Computed values

CoLaSn [P4/nmm] by DFT-r2SCAN -> conventional cell volume 149.1 Å³, number of atoms in the cell 6
GaMn2Zn [P4/mmm] by DFT-r2SCAN -> conventional cell volume 55.03 Å³, number of atoms in the cell 4
AsRu4S4Sb3 [P1] by DFT-HSE06 -> conventional cell volume (Z = 1) 211.3 Å³
dysprosium triiodide (DyI3) [P-31m] by rev-vdW-DF2 -> conventional cell volume (8 atoms) 333.0 Å³
SrNi2In3 [Cmcm] by DFT-r2SCAN -> conventional cell volume 508.1 Å³, number of formula units Z 4, volume per atom 21.17 Å³
IrNi2Rh [I-4m2] by SevenNet-0 (machine-learned potential) -> conventional cell volume (Z = 2) 101.6 Å³
SrPt4B [P6/mmm] by DFT-r2SCAN -> conventional cell volume (12 atoms) 200.5 Å³, volume per atom 16.71 Å³
Al2NP [R-3m] by PBE+D3(BJ) -> conventional cell volume (hexagonal axes) 140.3 Å³, number of atoms in the cell 12
BiSc3Te2 [Immm] by DFT-r2SCAN -> conventional cell volume (Z = 2) 312.5 Å³
As4FeV3 [Pm] by DFT-r2SCAN -> conventional cell volume (8 atoms) 127.6 Å³
FePt2Zn [P4/mmm] by DFT-r2SCAN -> conventional cell volume (4 atoms) 56.16 Å³, volume per atom 14.04 Å³
wurtzite GaN [P63mc] by PET-OMat-S (machine-learned potential) -> conventional cell volume 47.02 Å³, number of formula units Z 2
TaAlN [P4/nmm] by DFT-PBEsol -> conventional cell volume 77.94 Å³, number of formula units Z 2
rutile magnesium difluoride by DFT-PBEsol -> conventional cell volume 65.37 Å³, number of atoms in the cell 6
AlC2Ti5 [P-6m2] by PET-OMAD-S (machine-learned potential) -> conventional cell volume (Z = 1) 109.9 Å³
NbPtSi2 [Pmmm] by AM05 -> conventional cell volume (4 atoms) 57.26 Å³
Ge6Ta2W [C222] by PET-MAD-S 1.6 (machine-learned potential) -> conventional cell volume (Z = 2) 280.5 Å³, volume per atom 15.58 Å³
CrO6Te [Pmn2_1] by rev-vdW-DF2 -> conventional cell volume 182.2 Å³, number of atoms in the cell 16, volume per atom 11.39 Å³
B2MgN2 [P6_3/mmc] by DFT-r2SCAN -> conventional cell volume 72.00 Å³, number of formula units Z 2
AlIn6Zr [P4/mmm] by DFT (LDA) -> conventional cell volume (Z = 1) 173.5 Å³
L12 Cu3Al [Pm-3m] by revTPSS -> conventional cell volume (4 atoms) 47.76 Å³, volume per atom 11.94 Å³
Ti2PdCu [Pmmn] by DFT-PBE -> conventional cell volume (8 atoms) 120.3 Å³
Zr4Zn2S [C2/m] by PET-OMAD-S (machine-learned potential) -> conventional cell volume 265.1 Å³, number of formula units Z 2
ordered SnSe1.25S0.75 [Cm] by DFT-HSE06 -> conventional cell volume (24 atoms) 619.0 Å³